We ran r²SCAN on monoclinic C1 P2 V6 (No. 12) (remark: metallic, and in good metals electrons carry most of the heat) and found that its bulk-to-shear modulus ratio is 1.85, its P-wave velocity V$_{P}$ is 8.09 km/s, its transverse sound velocity is 4.53 km/s, its Debye-averaged speed of sound is 5.04 km/s, its characteristic Debye temperature Θ is 658 K and its lower limit of lattice thermal conductivity is 1.8 W/(m·K).
When rhombohedral In1 Se1 Te1 Y1 (No. 160) is calculated with r2SCAN+rVV10, the stiffness coefficient c$_{11}$ is 59.5 GPa, the stiffness coefficient c$_{12}$ is 20.4 GPa, the stiffness coefficient c$_{13}$ is 20.2 GPa, the stiffness coefficient c$_{33}$ is 49.8 GPa, the stiffness coefficient c$_{44}$ is 14.6 GPa and the stiffness coefficient c$_{14}$ is -1.8 GPa.